With hybrid DFT (HSE06), we obtain for AgBaGa3 [#119] a formation energy of -0.40 eV per atom.
With DFT (r2SCAN), we obtain for GePtRh [#216] a formation energy of -0.51 eV per atom.
With DFT (r2SCAN), we obtain for BC2Ta3 [#47] a formation energy of -0.74 eV per atom.
Calculations on GaPt9Sc2 [#123] with BEEF-vdW yield a formation energy of -0.82 eV per atom.
Calculations on Sr3Pd7Sb2 [P2/m] with DFT (r2SCAN) yield a formation energy of -0.69 eV per atom.
Calculations on AgAs2BaZn [#119] with DFT (r2SCAN) yield a formation energy of -0.63 eV per atom.
With MACE-MPA-0 (machine-learned potential), we obtain for Au3NbSeTe3 [#160] a formation energy of -0.32 eV per atom.
With DFT (r2SCAN), we obtain for F3MoO2Rb [#74] a formation energy of -2.69 eV per atom.